Computed values

Yb2O2(CN2) (P-3m1) by r²SCAN => heat of formation -2.08 eV/atom